First-principles data

Formula; Space group; Functional; Remark; Result
KAgBi2S4; C2/m; r2SCAN meta-GGA; -; volume of the conventional unit cell (Z = 2) 409.9 Å³
CePdBi; F-43m; PET-OMat-S (machine-learned potential); -; "cell volume 323.2 Å³; number of atoms in the cell 12; volume per atom 26.94 Å³"
CsBeCl3; Cmc21; PET-OMAD-S (machine-learned potential); -; "unit cell volume (20 atoms) 580.6 Å³; volume per atom 29.03 Å³"
Pt2HfO6; C2/m; HSE06 hybrid DFT; -; "volume of the unit cell 747.9 Å³; number of formula units Z 6"
B2 AuZn; Pm-3m; DFT (PBEsol); -; unit-cell volume (Z = 1) 30.62 Å³
CuIn2PS2; I-4m2; PET-OMat-S (machine-learned potential); -; unit cell volume (12 atoms) 278.9 Å³
Ga2O3; R3m; TM; doubtful: the cell isn't fully relaxed; "volume of the unit cell (hexagonal axes) 156.0 Å³; number of formula units Z 3"
TiNb4VN6; Pmm2; DFT (PBEsol); -; "unit-cell volume 120.1 Å³; number of formula units Z 1"
rhombohedral CrCl3; -; r2SCAN meta-GGA; -; unit cell volume (hexagonal axes, 24 atoms) 564.5 Å³
GaAl3PAs3; Cm; PET-OMAD-S (machine-learned potential); -; "unit-cell volume 355.3 Å³; number of formula units Z 2; volume per atom 22.20 Å³"
B-type Dy2O3; -; DFT (PBEsol); -; "cell volume 403.8 Å³; number of atoms in the cell 30"
HfPdNiAl; F-43m; DFT-LDA; -; "unit-cell volume 232.0 Å³; number of formula units Z 4; volume per atom 14.50 Å³"
HgMg3Se3Te; P3m1; DFT (PBEsol); -; "unit-cell volume 226.1 Å³; number of atoms in the cell 8"
RbTlSb2S4; C2; HSE06 hybrid DFT; doubtful: it relaxed to a cell whose proportions differ from the given one's by over 8%; "unit-cell volume 515.8 Å³; number of formula units Z 2"
Sr2PbZrO6; Fm-3m; DFT-LDA; -; "unit-cell volume 574.5 Å³; number of formula units Z 4"
LiScMg2Cr4Si4; Pm; r2SCAN meta-GGA; -; "volume of the conventional unit cell 203.2 Å³; number of formula units Z 1"
Zn3Sc2Os; P4/mmm; DFT (PBEsol); -; "unit cell volume 96.95 Å³; number of formula units Z 1"
Ni2Cu13; P-1; r2SCAN meta-GGA; -; volume of the conventional unit cell (15 atoms) 169.0 Å³
MoPtSi; I4mm; PET-OMAD-S (machine-learned potential); -; unit cell volume (6 atoms) 84.61 Å³
Cu6SnSb; Fm-3m; r2SCAN meta-GGA; -; "unit-cell volume 455.8 Å³; number of formula units Z 4"
BaFe2ZrO6; P4/mmm; DFT (PBEsol); -; volume of the unit cell (10 atoms) 106.6 Å³
BaReO3; Pm-3m; r2SCAN meta-GGA; -; volume of the conventional unit cell (Z = 1) 66.00 Å³
Pd2PtCuHg2; P4mm; r2SCAN meta-GGA; -; "unit cell volume 96.42 Å³; number of atoms in the cell 6"
NbPd6In; P4/mmm; r2SCAN meta-GGA; -; "unit cell volume 124.8 Å³; number of atoms in the cell 8; volume per atom 15.60 Å³"